{"formula": "spiroffite-type Co2Te3O8", "xc": "HSE06 hybrid DFT", "volume of the conventional unit cell (52 atoms) [Å³]": 771.7}
{"formula": "CoNiCu6", "sg": "R3m, no. 160", "xc": "GGA-PBEsol", "volume of the conventional unit cell (hexagonal axes, Z = 3) [Å³]": 265.5}
{"formula": "Cu2CoZr2F14", "sg": "C2/m, no. 12", "xc": "PBE+U", "volume of the conventional unit cell (38 atoms) [Å³]": 535.0}
{"formula": "TiAg2Au", "sg": "Fmmm", "xc": "r2SCAN meta-GGA", "volume of the conventional unit cell (16 atoms) [Å³]": 274.0}